formula & space group & functional & remark & result \\
\hline
tetragonal Ga3Al3IrCa & P4mm, No. 99 & r²SCAN & - & volume of the unit cell (Z = 1) 150.2 Å³ \\
tetragonal In2Ni5V4Tm & P4/mbm, No. 127 & GGA-PBE & - & volume of the unit cell (Z = 2) 355.0 Å³ \\
rhombohedral CaBa2B2O6 & R-3m, No. 166 & r²SCAN & - & volume of the unit cell (hexagonal axes) 457.6 Å³; number of atoms in the cell 33 \\
orthorhombic Sn3O2F2 & Cmc21, No. 36 & r²SCAN & - & volume of the unit cell (Z = 4) 512.7 Å³ \\
full-Heusler Co2FeGe & - & GGA-PBE & - & volume of the unit cell 189.4 Å³; number of atoms in the cell 16 \\
monoclinic tellurium & C2, No. 5 & PBEsol+D3(BJ) & - & volume of the unit cell 181.2 Å³; number of atoms in the cell 6; volume per atom 30.20 Å³ \\
orthorhombic PtMgSr & Pnma, No. 62 & r²SCAN & - & volume of the unit cell (Z = 4) 288.2 Å³ \\
GaAlPSb & P3m1 & PBE+D3 & - & volume of the unit cell 100.1 Å³; number of atoms in the cell 4; volume per atom 25.03 Å³ \\
hexagonal Pt5Cr & P-62m, No. 189 & optB88-vdW & not the ground state & volume of the unit cell (Z = 1) 92.35 Å³ \\
tetragonal GaAlCuLiSe4 & I-4, No. 82 & r²SCANh & - & volume of the unit cell 353.7 Å³; number of atoms in the cell 16 \\
fluorite-type cobalt disilicide & Fm-3m, No. 225 & GGA-PBEsol & - & volume of the unit cell (12 atoms) 150.0 Å³ \\
Ni5AgCu4Al2 & Cm & MACE-MPA-0 (machine-learned potential) & - & volume of the unit cell (24 atoms) 291.8 Å³ \\
orthorhombic Ga2Ir3Ni3 & Pmmm, No. 47 & r²SCAN & - & volume of the unit cell (Z = 1) 101.8 Å³ \\
hexagonal PbTaSe2 & P-6m2, No. 187 & revPBE & - & volume of the unit cell 101.8 Å³; number of atoms in the cell 4 \\
SrAlSi & P-6m2 & optB88-vdW & - & volume of the unit cell 75.27 Å³; number of formula units Z 1 \\
FeSO4 & Pnma & BLYP & - & volume of the unit cell 307.4 Å³; number of formula units Z 4 \\
hexagonal Os2Pa & P63/mmc, No. 194 & r²SCAN & - & volume of the unit cell 214.8 Å³; number of formula units Z 4; volume per atom 17.90 Å³ \\
NaCl-type cadmium sulfide & - & GGA-PBEsol & - & volume of the unit cell (8 atoms) 158.0 Å³ \\
LaAgPt2Tl2 & Cccm & HSE & - & volume of the unit cell (24 atoms) 533.5 Å³ \\
NaCl-type barium oxide & - & TM & - & volume of the unit cell (8 atoms) 169.2 Å³ \\
Sc4Ir2Pt & R-3m & GGA-PBEsol & - & volume of the unit cell (hexagonal axes) 385.5 Å³; number of formula units Z 3 \\
monoclinic AlCdAgTe3 & Cm, No. 8 & GGA-PBEsol & - & volume of the unit cell (12 atoms) 375.9 Å³; volume per atom 31.33 Å³ \\
monoclinic iron(II) chromate & Pc, No. 7 & r²SCAN+U & - & volume of the unit cell 117.1 Å³; number of formula units Z 2 \\
Ga2AlN2P & Imm2 & LDA & - & volume of the unit cell (Z = 2) 163.5 Å³ \\
monoclinic PtNi4Rh3Ag & Cm, No. 8 & r²SCAN & - & volume of the unit cell (18 atoms) 236.7 Å³; volume per atom 13.15 Å³ \\
Zr3Zn & P4/mmm & GGA-PBEsol & - & volume of the unit cell (Z = 1) 81.00 Å³ \\
trigonal Pt2RuSc3 & P-3m1, No. 164 & GGA-PBEsol & - & volume of the unit cell (6 atoms) 100.5 Å³ \\
tetragonal CuLaGe3 & I4mm, No. 107 & r²SCAN+rVV10 & - & volume of the unit cell 195.8 Å³; number of atoms in the cell 10 \\
rhombohedral TcKCl6 & R-3m, No. 166 & PET-MAD-S 1.6 (machine-learned potential) & - & volume of the unit cell (hexagonal axes) 621.7 Å³; number of atoms in the cell 24 \\
monoclinic Ti2NbZrSi4 & Pm, No. 6 & PET-OMAD-S (machine-learned potential) & - & volume of the unit cell (8 atoms) 123.1 Å³ \\
rhombohedral Cr3N2 & R-3c, No. 167 & r²SCAN & - & volume of the unit cell (hexagonal axes, 30 atoms) 295.2 Å³ \\
vacancy-ordered double perovskite cesium hexabromostannate & - & PBE0 & - & volume of the unit cell 1383 Å³; number of atoms in the cell 36; volume per atom 38.41 Å³ \\